tetragonal Ga₂Pd₉Y in #123 | r2SCAN meta-GGA | unscreened Drude plasma energy 3.51 eV | lowest of the three principal unscreened plasma energies 2.99 eV | solar-weighted absorptance of an optically thick sample 40 % | visible transmittance T_vis at a film thickness of 10 nm 18 % | spectral extent of optical hyperbolicity 0.00 eV | absorptive part ε2 of the interband dielectric function averaged from 800 to 2500 nm 38
tetragonal In₅Se in #123 | r2SCAN meta-GGA | unscreened Drude plasma energy 5.24 eV | lowest of the three principal unscreened plasma energies 4.01 eV | first (lowest) plasmon energy 11.84 eV | LSPR quality factor −ε′/ε″ (λ = 633 nm) 1.1 | solar-weighted absorptance of an optically thick sample 22 % | visible transmittance T_vis at a film thickness of 10 nm 14 %
monoclinic Ga₅Zn₂Mg₄ in #10 | r2SCAN meta-GGA | unscreened Drude plasma energy 7.80 eV | lowest of the three principal unscreened plasma energies 6.94 eV | first (lowest) plasmon energy 13.16 eV | LSPR quality factor −ε′/ε″ (λ = 633 nm) 1.7 | solar-weighted absorptance of an optically thick sample 14 % | visible transmittance T_vis at a film thickness of 10 nm 16 %
orthorhombic Ni₆TiSc₅ in #71 | r2SCAN meta-GGA | unscreened Drude plasma energy 5.04 eV | lowest of the three principal unscreened plasma energies 4.46 eV | first (lowest) plasmon energy 13.64 eV | LSPR quality factor −ε′/ε″ (λ = 633 nm) 0.01 | solar-weighted absorptance of an optically thick sample 42 % | visible transmittance T_vis at a film thickness of 10 nm 43 %
tetragonal BiLa₅Te₄ in #139 | r2SCAN+rVV10 | unscreened Drude plasma energy 4.28 eV | lowest of the three principal unscreened plasma energies 3.98 eV | first (lowest) plasmon energy 10.53 eV | solar-weighted absorptance of an optically thick sample 58 % | visible transmittance T_vis at a film thickness of 10 nm 63 % | spectral extent of optical hyperbolicity 0.00 eV
tetragonal PtNi₄La₂Sb₃ in #115 | r2SCAN meta-GGA | unscreened Drude plasma energy 3.27 eV | lowest of the three principal unscreened plasma energies 2.34 eV | first (lowest) plasmon energy 13.76 eV | LSPR quality factor −ε′/ε″ (λ = 633 nm) 0.01 | solar-weighted absorptance of an optically thick sample 48 % | visible transmittance T_vis at a film thickness of 10 nm 33 %
orthorhombic InPt₂Mg₂ in #71 | r2SCAN meta-GGA | unscreened Drude plasma energy 6.40 eV | lowest of the three principal unscreened plasma energies 4.87 eV | first (lowest) plasmon energy 12.29 eV | LSPR quality factor −ε′/ε″ (λ = 633 nm) 0.46 | solar-weighted absorptance of an optically thick sample 36 %
delta-Ga | r2SCAN meta-GGA | unscreened Drude plasma energy 6.76 eV | lowest of the three principal unscreened plasma energies 6.69 eV | first (lowest) plasmon energy 13.79 eV | LSPR quality factor −ε′/ε″ (λ = 633 nm) 1.8 | solar-weighted absorptance of an optically thick sample 12 % | visible transmittance T_vis at a film thickness of 10 nm 8 %
orthorhombic ordered W₀.₅Mo₀.₅Rh in #25 | r2SCAN meta-GGA | unscreened Drude plasma energy 6.74 eV | lowest of the three principal unscreened plasma energies 6.21 eV | first (lowest) plasmon energy 10.58 eV | solar-weighted absorptance of an optically thick sample 36 % | visible transmittance T_vis at a film thickness of 10 nm 13 % | spectral extent of optical hyperbolicity 0.00 eV
monoclinic Ag₅Hf in #12 | r2SCAN meta-GGA | unscreened Drude plasma energy 4.76 eV | lowest of the three principal unscreened plasma energies 4.07 eV | first (lowest) plasmon energy 9.47 eV | LSPR quality factor −ε′/ε″ (λ = 633 nm) 0.01 | solar-weighted absorptance of an optically thick sample 43 % | visible transmittance T_vis at a film thickness of 10 nm 34 %
tetragonal PtCa₂SrBa in #123 | r2SCAN meta-GGA | unscreened Drude plasma energy 2.72 eV | lowest of the three principal unscreened plasma energies 2.62 eV | first (lowest) plasmon energy 6.98 eV | LSPR quality factor −ε′/ε″ (λ = 633 nm) 0.46 | solar-weighted absorptance of an optically thick sample 48 % | visible transmittance T_vis at a film thickness of 10 nm 47 %
Nb13Rh3 in Amm2 | r2SCAN meta-GGA | unscreened Drude plasma energy 4.41 eV | lowest of the three principal unscreened plasma energies 4.18 eV | first (lowest) plasmon energy 10.54 eV | LSPR quality factor −ε′/ε″ (λ = 633 nm) 0.37 | solar-weighted absorptance of an optically thick sample 30 % | visible transmittance T_vis at a film thickness of 10 nm 15 %
LaPdGa6 in P4/mmm | r2SCAN meta-GGA | unscreened Drude plasma energy 4.75 eV | lowest of the three principal unscreened plasma energies 3.49 eV | first (lowest) plasmon energy 13.89 eV | solar-weighted absorptance of an optically thick sample 37 % | visible transmittance T_vis at a film thickness of 10 nm 20 % | spectral extent of optical hyperbolicity 0.00 eV
cubic AlCoV₆ in #200 | r2SCAN meta-GGA | unscreened Drude plasma energy 3.02 eV | first (lowest) plasmon energy 19.30 eV | LSPR quality factor −ε′/ε″ (λ = 633 nm) 0.29 | solar-weighted absorptance of an optically thick sample 32 % | visible transmittance T_vis at a film thickness of 10 nm 14 % | absorptive part ε2 of the interband dielectric function averaged from 800 to 2500 nm 66
cubic Sr₆Sb₂ON in #225 | r2SCAN+rVV10 | unscreened Drude plasma energy 2.68 eV | first (lowest) plasmon energy 8.90 eV | solar-weighted absorptance of an optically thick sample 73 % | visible transmittance T_vis at a film thickness of 10 nm 81 % | absorptive part ε2 of the interband dielectric function averaged from 800 to 2500 nm 4.9
orthorhombic Y₅Ge₂Bi₂ in #64 | r2SCAN+rVV10 | unscreened Drude plasma energy 1.74 eV | lowest of the three principal unscreened plasma energies 1.29 eV | first (lowest) plasmon energy 14.54 eV | solar-weighted absorptance of an optically thick sample 56 % | visible transmittance T_vis at a film thickness of 10 nm 32 % | spectral extent of optical hyperbolicity 0.00 eV